{"compound": "GaMg11S8Se4", "space_group": "P1", "method": "r2SCANh", "net magnetic moment [μB/formula unit]": 0.00}
{"compound": "CoFeNiPd", "space_group": "Pmmm", "method": "r2SCAN", "remark": "another spin order may be lower", "total magnetic moment per formula unit [μB]": 5.86}
{"compound": "CF5NS2", "space_group": "P-1", "method": "r2SCAN+rVV10", "magnetic moment per formula unit [μB]": 0.00}
{"compound": "N4O2Ti9", "space_group": "P-3c1", "method": "r2SCAN", "net moment per formula unit [μB]": 0.00}
{"compound": "Cu3O4Zn", "space_group": "Fm-3m", "method": "r2SCAN", "magnetic moment [μB/formula unit]": 1.00}
{"compound": "Bi2CoMnO6", "space_group": "R3", "method": "HSE06", "net moment per formula unit [μB]": 6.0}
{"compound": "LiMnSi", "space_group": "P4/nmm", "method": "r2SCAN", "remark": "the magnetic order is undecided", "net moment [μB per formula unit]": 0.00}
{"compound": "InNiRhSc", "space_group": "F-43m", "method": "r2SCAN", "net moment per formula unit [μB]": 0.00}
{"compound": "Ga2HLa", "space_group": "P3m1", "method": "r2SCAN", "total spin moment per formula unit [μB]": 0.00}
{"compound": "TlAgMnSnBr6", "space_group": "R3", "method": "LDA", "remark": "another spin order may be lower", "net magnetic moment [μB per formula unit]": 5.0}
{"compound": "AlCo2Pr", "space_group": "Pmma", "method": "r2SCAN", "remark": "4f moments left out; the magnetic order is undecided", "net magnetic moment [μB/formula unit]": 3.6}
{"compound": "CaLu3CO3", "space_group": "Pm-3m", "method": "r2SCAN", "magnetic moment [μB/formula unit]": 0.00}
{"compound": "Mo2S7TeV2", "space_group": "P3m1", "method": "PBE+D3(BJ)", "remark": "another spin order may be lower", "magnetic moment per formula unit [μB]": 1.52}
{"compound": "Ti3CrC4", "space_group": "Cmmm", "method": "HSE06", "net moment per formula unit [μB]": 1.95}
{"compound": "NiSiY", "space_group": "Pnma", "method": "r2SCAN", "total spin moment per formula unit [μB]": 0.00}
{"compound": "Hf2N5Ru2V", "space_group": "I4/mmm", "method": "PW91", "remark": "another spin order may be lower", "net magnetic moment per formula unit [μB]": 0.75}